Computed values

crystal; symmetry; system; functional; result
Cs2Th2S5; No. 64; -; r2SCAN+rVV10; ΔHf -2.09 eV atom⁻¹
FeCu4ZnAl2; No. 123; -; DFT (r2SCAN); d ln M/d ln V 0.54
AgAu6Al; No. 123; -; DFT (r2SCAN); "elastic stiffness constant C11 169 GPa; elastic stiffness constant C12 124 GPa; elastic stiffness constant C13 141 GPa; elastic stiffness constant C33 159 GPa; elastic stiffness constant C44 26.1 GPa; elastic stiffness constant C66 12.5 GPa"
Sr5N2S2; No. 12; -; r2SCAN+rVV10 shifted to the HSE06 gap; "refractive index at 589 nm in a direction 22° from the a axis 2.45; principal index of refraction at λ = 589 nm with vibration direction 13° from c 2.54; refractive index at 589 nm for light polarized along b 2.67"
CaMg2; No. 139; -; DFT (r2SCAN); "real part of the dielectric constant at a wavelength of 633 nm -19; imaginary dielectric function ε2(633 nm) 13"
Sr4RhH7; No. 12; -; DFT (r2SCAN); volume per atom 17.1 A^3/atom
TiOCl; Pmmn; at 300 K; r2SCAN+U+rVV10; "κL along a 13 W/mK; κ_lat (b axis) 16 W/mK; κL,c 1.4 W/mK"
Cu2MgCr4S8; No. 166; -; DFT (r2SCAN); "phonon band centre 238 cm⁻¹; Debye temperature from the first moment of the phonon density of states 456 K; largest phonon band gap 0 cm⁻¹; ZPE 44.2 meV per atom; specific isochoric heat capacity cv at T = 298 K 0.538 J/g·K"